Cs1 Cu1 Ir1 S3 (P2<sub>1</sub>/m) by r2SCAN meta-GGA => distance between the nearest copper and sulfur atoms 2.29 Å, distance between the nearest iridium and sulfur atoms 2.35 Å, distance between the nearest cesium and sulfur atoms 3.45 Å
Cu13 Ni3 (Amm2) by r2SCAN meta-GGA => elastic shear modulus 59 GPa, elastic modulus (E) 159 GPa
famatinite-type In<sub>3</sub>GaAs<sub>4</sub> (I-42m) by DFT-LDA => cell volume per atom 25.9 A^3/atom
Ga1 Ru4 Sc3 (P4/mmm) by r2SCAN meta-GGA => average Bader volume of Sc 9.9 Å^3, average Bader volume of Ru 20.8 Å^3, average Bader volume of Ga 12.1 Å^3